Calculated properties

When cesium hexafluorohafnate (P-3m1, #164) is calculated with PBE+D3 (remark: the highest polar mode's), the ω_TO(Γ) is 451 cm-1.